Computed values

Within r2SCAN+U, rhombohedral Ba2CaWO6 (No. 148) is found to have a formation energy of -3.07 eV per atom.
covellite CuS (No. 194) (single point on the r2SCAN geometry) was studied in RPA, where its formation energy equals -0.26 eV per atom. Experimentally, it has a formation enthalpy of -53.1 kJ/mol, or -0.275 eV/atom (covellite, 298.15 K).